r²SCAN+rVV10 gives MnIn2SeS3 in P1 (at 300 K) a phonon thermal conductivity of 5.2 W m⁻¹ K⁻¹, a phonon thermal conductivity of the isotopically pure crystal of 5.2 W m⁻¹ K⁻¹, a lattice thermal conductivity including grain-boundary scattering (100 nm grains) of 2.7 W m⁻¹ K⁻¹, a phonon thermal diffusivity Dph of 3.4 mm²/s, a volumetric specific heat at constant volume of 1.51 MJ/(m³ K) and a heat-capacity-weighted anharmonic phonon linewidth as a percentage of frequency of 1.4.